DFT results

- antiperovskite Mn3GaC: PBEsol shear modulus 138 GPa, E-modulus 348 GPa
- TlCuAsO4 (#15): r2SCAN E_above_hull 0.0 meV/atom, cohesive energy per atom 4.03 eV/atom, mass density 6.01 g/cm3, formation energy with SOC -1.121 eV/atom
- Fe3Co4Pt3 (#156): PBEsol density of states within about 0.2 eV of the Fermi energy 1.004 states/eV per atom, electron spin polarization in an energy window around E_F -62.50 %, maximum site-projected spin moment 2.744 Bohr magnetons
- AgCuMgSiS4 (#7): r2SCAN heat of formation -0.8 eV/atom
- Ni (111) bonded to β-gallia-structured Ga2O3 (100): r²SCAN+rVV10 (remark: this method failed a lab check: a work of adhesion's change between two substrates) ideal work of separation (W_sep) 1.20 J m-2, work of adhesion (limited to the metal's work of cohesion) 1.20 J m-2, Young–Dupré contact angle 121 degrees
- In4AuCu (#97): PET-MAD-S 1.6 (machine-learned potential) heat of formation -0.1 eV/atom
- Mg4IrPtSn2 (P-6m2): r2SCAN elastic constant C11 201 GPa, elastic constant C12 121 GPa, elastic constant C13 27.7 GPa, elastic constant C33 165 GPa, elastic constant C44 44.3 GPa
- R-3m SrCN2(01-12) on P63/mmc SrCuAs(10-10): r²SCAN+rVV10 with HSE06 band edges barrier height for holes going from SrCN2 to SrCuAs -2.60 eV, barrier height for electrons going from SrCuAs to SrCN2 1.28 eV
- Pb2ZrO5 (#19): r²SCAN+rVV10 calculated band gap E_g 1.6 eV
- CrPt4Cu3 (#12), gold at the copper position (next to 4 Cr and 8 Pt), 1 of 12 replaced: r2SCAN density of states within about 0.4 eV of the Fermi energy 0.639 states/eV per atom, total magnetic moment per cell 12.99 Bohr magnetons, maximum site-projected spin moment 3.105 Bohr magnetons
- BaSrTiO4 (#107), absolute temperature 300 K: r2SCAN isochoric volumetric heat capacity 2.39 MJ/(m³ K), size of cubic forces relative to harmonic forces in per cent for classical thermal motion 13
- Y6InSe3 (#11): r²SCAN+rVV10 average QTAIM atomic volume of Y 21.6 Å3, average QTAIM atomic volume of In 42.2 Å3, average QTAIM atomic volume of Se 32.2 Å3
- Sc3Pd5Zn (P63/mcm): r2SCAN average QTAIM atomic volume of Sc 10.2 Å3, average QTAIM atomic volume of Pd 20.9 Å3, average QTAIM atomic volume of Zn 14.4 Å3
- Cd3ZnSeTe3 (#160): SevenNet-0 (machine-learned potential) compression modulus 35 GPa
- C2H6NI2 (#2): r²SCAN+rVV10 shifted to the HSE06 gap 589 nm refractive index along an indicatrix axis inclined at 54° to b 1.80, principal index of refraction at λ = 589 nm with vibration direction 32° from c 1.82, principal refractive index at 589 nm (43° from a) 3.47
- Ba2P2TeO9 (#2), barium-on-tellurium antisite: r²SCAN with HSE06 band edges number of unpaired electrons in the -1 charge state 1, number of unpaired electrons in the -2 charge state 0.00
- VCrRh2 (P4/mmm): r2SCAN absorption cross section per unit volume of a small sphere in water from 400 to 700 nm 8.4 μm²/μm³, absorption cross section per unit volume of a small sphere in water from 700 to 1350 nm 2.4 μm²/μm³
- ordered PtSe1.2Te0.8 (#156), pressurized to 1.5 GPa: r²SCAN+D3(BJ) lattice parameter a 3.867 angstrom, unit-cell edge length c 24.86 angstrom, mass density 10.11 g/cm3, mean distance to the closest neighbouring atom 2.580 angstrom, shortest Se nearest-neighbour distance 2.546 angstrom, first-shell Se bond distance (max.) 2.568 angstrom
- CaFe2O4-type CaCo2O4, temperature: 300: HSE06 lattice thermal conductivity along the c axis at 300 K (BTE, HSE06) 19.24 W/m·K
- K2CuCl5 (#107): optB86b-vdW heat of formation -1.4 eV/atom
- Ti2AlN (0001)/BeSe (110): r²SCAN+rVV10 (remark: this method failed a lab check: work of separation) separation work 2.26 J m-2
- C10H14MnN4O8 (P-1): r²SCAN+rVV10 electric field gradient V_zz at Mn -4.39 ×10²¹ V/m², η_Q(Mn) 0.34, absolute value of eQV_zz/h at the manganese nucleus 35.0 MHz, maximum manganese nuclear quadrupole resonance (NQR) frequency 10.3 MHz
- platinum disulfide (#14): r²SCAN+rVV10 elastic constant C44 79.3 GPa, elastic constant C55 25.2 GPa, elastic constant C66 4.0 GPa, elastic constant C15 -2.2 GPa, elastic constant C25 -7.0 GPa, elastic constant C35 -60.7 GPa
- Cs2Hg3Sn2S8 (#2), holes in the valence band: HSE06 + SOC Seebeck coefficient at 600 K and a carrier concentration of 1e+18 cm⁻³ 678 uV/K, Seebeck coefficient at 600 K and a carrier concentration of 1e+19 cm⁻³ 480 uV/K, Seebeck coefficient at 600 K and a carrier concentration of 1e+20 cm⁻³ 286 uV/K, Seebeck coefficient at 600 K and a carrier concentration of 1e+21 cm⁻³ 117 uV/K